Computed values

DFT (r2SCAN) predicts that Ni2Cu2Zn3 [Cmmm, No. 65] has a resistivity–mean free path product along the worst axis of 13.2 ×10⁻¹⁶ Ω m².
DFT (r2SCAN) gives Ba2Ni4Ga3Si [P-4m2, No. 115] a lightness (L*) of 78, an a* (CIELAB colour) of 0.00, a CIELAB b* of 9 and a chroma (C*ab) of 9.
DFT (r2SCAN) predicts that Fe80Co10B10 amorphous alloy (at.%) (remark: a learned potential made the glass) has a harmonic heat capacity at 100 K of 0.237 J/(g K), a harmonic heat capacity at 150 K of 0.330 J/(g K), a harmonic heat capacity at 200 K of 0.381 J/(g K), a harmonic heat capacity at 250 K of 0.412 J/(g K), a harmonic heat capacity at 300 K of 0.431 J/(g K) and a harmonic heat capacity at 400 K of 0.452 J/(g K).
DFT (r2SCAN) gives LaCo4Al [Cmmm, No. 65] a size of the Al NMR quadrupolar coupling CQ of 6.88 MHz and a highest-frequency Al NQR line of 1.96 MHz.
DFT (r2SCAN) gives LaMgPt4 [F-43m, No. 216] a partial DOS of La 5d states at EF per eV and La atom of 0.24, a partial DOS of La 4f states at EF per eV and La atom of 0.073 and a partial DOS of Pt 5d states at EF per eV and Pt atom of 0.36.
DFT (r2SCAN) gives Ca6Al2NF [Fm-3m, No. 225] an ε2^inter(3 eV) of 15 and an ε2^inter(5 eV) of 4.6.
DFT (r2SCAN) predicts that CoRu3As8 [P2/m, No. 10] has an atomic volume of 16.5 Å3/atom.
r2SCAN+rVV10 predicts that PdBrF [R-3m, No. 166] has a minimum palladium–fluorine bond distance d_min of 2.06 Å and a minimum palladium–bromine bond distance d_min of 2.38 Å.
PBEsol+U predicts that Sr2CuF6 [Cmce, No. 64] (+1% strain applied along the [100] axis) has a magnetic moment of 0.11 μB/atom.
DFT (r2SCAN) predicts that La2YSn2 [P4/mbm, No. 127] has a magnetic moment of 0.13 μB/atom.
DFT (r2SCAN) gives Zn8Te7S [P3m1, No. 156] a ΔEf of -0.59 eV per atom.
hybrid DFT (HSE06) predicts that Ag2CdSiSe2Te2 [Fmm2] (+2% biaxial strain in the (001) plane) has a calculated minimum vertical band gap of 0.979 eV, a total energy per atom referenced to zero strain of 3.067 meV per atom and an average in-plane normal stress (+ tensile, − compressive) of 0.939 GPa.